First-principles data

Crystal; Symmetry; Theory; Result
ordered MgCuAs0.75P0.25; I4mm; PET-OMAD-S (machine-learned potential); "volume of the conventional unit cell (24 atoms) 381.4 Å³; volume per atom 15.89 Å³"
Nb3CuAg; I4mm; r²SCAN+D3(BJ)-ATM; "volume of the conventional unit cell 165.1 Å³; number of atoms in the cell 10"
InAlS3; C2/m; rVV10; "volume of the conventional unit cell 475.0 Å³; number of atoms in the cell 20"
Mg6Y3ScCo4; Cm; SevenNet-l3i5 (machine-learned potential); "volume of the conventional unit cell (Z = 2) 597.3 Å³; volume per atom 21.33 Å³"
Sr2PdAl3; Cm; r2SCAN meta-GGA; "volume of the conventional unit cell 301.9 Å³; number of atoms in the cell 12; volume per atom 25.16 Å³"
C5Cl2BrI2N; P2_1/c; HSE06+D3(BJ); volume of the conventional unit cell (Z = 4) 963.5 Å³
GdMnNi4; F-43m; r2SCAN meta-GGA; "volume of the conventional unit cell 329.0 Å³; number of formula units Z 4"
NbRh2Al3; P4/mmm; optB86b-vdW; "volume of the conventional unit cell 86.68 Å³; number of atoms in the cell 6"
Fe2CoPd3; P2/m; HSE06 hybrid DFT; "volume of the conventional unit cell 86.40 Å³; number of atoms in the cell 6; volume per atom 14.40 Å³"
NaTbSe2; R-3m; DFT (PBEsol); "volume of the conventional unit cell (hexagonal axes) 302.0 Å³; number of atoms in the cell 12"
Hf3Mo2WC3N3; P31m; MACE-MPA-0 (machine-learned potential); "volume of the conventional unit cell 135.8 Å³; number of atoms in the cell 12; volume per atom 11.31 Å³"
coesite (SiO2); C2/c; PET-MAD-S 1.6 (machine-learned potential); volume of the conventional unit cell (Z = 16) 549.8 Å³
Cd2SeTe; P3m1; DFT (PBEsol); "volume of the conventional unit cell 124.9 Å³; number of formula units Z 1"
Sc6FeSe2; P-62m; r2SCAN meta-GGA; "volume of the conventional unit cell 175.5 Å³; number of formula units Z 1"
hcp Ru; P63/mmc; DFT (PBE); "volume of the conventional unit cell 27.63 Å³; number of atoms in the cell 2; volume per atom 13.82 Å³"
HfTa2CrC3; R3m; r2SCAN meta-GGA; volume of the conventional unit cell (hexagonal axes, 21 atoms) 252.2 Å³